Calculated properties

## cubic silicon diphosphate (Pa-3, #205)
r²SCAN results
electron density-of-states effective mass: 0.52 m_e
effective density of states in the conduction band at room temperature: 9.3e+18 cm⁻³
energy separation between the two lowest conduction bands: 1.25 eV
effective mass of holes: 3.8 m_e
hole density-of-states effective mass: 8.5 m_e
effective density of states in the valence band at room temperature: 6.2e+20 cm⁻³

## C<sub>10</sub>H<sub>12</sub>N<sub>2</sub> (P2<sub>1</sub>/c, #14)
r2SCAN+rVV10 results
distance to the convex hull: 151 meV per atom
cohesive energy E<sub>c</sub>: 4.83 eV per atom
theoretical density: 1.33 g/cm³

## platinum(IV) selenide (R-3m, #166)
rev-vdW-DF2 results
lowest zone-center optical phonon frequency (negative if imaginary): 168.4 cm^-1

## In<sub>3</sub>Ag<sub>3</sub>Sr (Pmmn, #59)
r²SCAN results
maximum ρλ over the transport axes: 28.0 ×10⁻¹⁶ Ω m²

## NH4FePO4·H2O (Pc)
r2SCAN+U+rVV10 results
site-averaged Fe spin moment (incl. induced contributions): 4 μB

## LaIrIn4Ga (P4/mmm), 193Ir Mössbauer spectrum
r²SCAN results
isomeric shift of iridium referred to Ir metal: -0.57 mm/s

## MnCo<sub>2</sub>Si (P4/mmm, #123)
r²SCAN results
plasma frequency ω<sub>p</sub>: 3.90 eV
Fermi velocity v<sub>F</sub> (rms): 4.54 ×10⁵ m/s
product of resistivity and mean free path: 15.9 ×10⁻¹⁶ Ω m²
smallest principal plasma frequency: 3.86 eV
largest principal plasma frequency: 3.91 eV
product of bulk resistivity and mean free path (ρ<sub>0λ</sub>) along the optimal axis: 15.8 ×10⁻¹⁶ Ω m²

## Pd<sub>3</sub>La<sub>4</sub>Sb<sub>8</sub> (P-4m2, #115)
r2SCAN+rVV10 results
average volume per atom: 26.9 Å3/atom